First-principles data

SnCs₂As₂ (Ibam); r²SCAN with spin–orbit coupling (remark: The undoped crystal's own electrons and holes change the coefficient by 10 μV/K or more up to 10¹⁸ per cm³ at 900 K, and the second set's often at heavier doping and lower temperature too. Those values hang on the gap, and on giving electrons and holes the same relaxation time. r2SCAN usually makes a gap too narrow. HSE06 gives these bands a gap of 1.68 eV); undoped carriers of each sign (900 K) 8.4e+16 per cm³
Pd₃SrGe₂ (Imma); DFT-r2SCAN (remark: metallic, and in good metals electrons carry most of the heat); bulk over shear modulus 2.63; longitudinal sound speed 4.41 km/s; transverse sound speed 2.21 km/s; mean sound speed 2.48 km/s; Debye temperature 279 K; minimum lattice thermal conductivity 0.70 W/(m K)
VIr₃ contact to 6H-SiC(0001); r²SCAN with HSE06 band edges (remark: this method failed its lab check); electron barrier 1.70 eV; hole barrier 1.21 eV
AlAgYLa (P4mm); SevenNet-0 (machine-learned potential); volume 26.1 Å³/atom
CaPdAl2 (Cmcm); DFT-r2SCAN; shear modulus 38.6 GPa; Young's modulus 95.4 GPa; Poisson ratio 0.24; density 4.17 g/cm³; hydrostatic bulk modulus 54.8 GPa; universal anisotropy index 0.83
CoIrNb₂ (R-3m); OFR2 (remark: doubtful: it includes the strain energy of another functional's geometry); formation energy -0.16 eV/atom
Mg₆GeO₈ (Fm-3m), gap: G0W0, wavelength: 150, thickness: 500; r²SCAN with independent particles and G0W0's gap, at long wavelengths; long-wave refractive index by independent particles 1.64; long-wave birefringence by independent particles 0.000
CaAgSe₂O₆ (C2/c); r²SCAN shifted to the HSE06 gap; calculated onset above band gap 0.13 eV; onset of direct absorption at 10 per μm 2.06 eV